DFT results

| Compound | Space group | Theory | Result |
|---|---|---|---|
| Ta₂Co₂AlSb | #122 | r2SCAN meta-GGA | dimensionless Fröhlich hole–phonon coupling constant 0.288; polaron binding energy Ep (holes) 11 meV; polaronic hole mass 0.77 m0; mean LO phonon frequency ωLO 40 meV |
| Fe₁₃Ga₃ | #38 | PBEsol+DMFT at 600 K with a fixed double counting | magnetic-ion contribution to the states at the poorer edge of the DMFT gap (0 if there is no gap or a wide band sets it) 0.00 %; site-averaged persistent magnetic moment μ_Fe in DMFT 1.69 Bohr magnetons |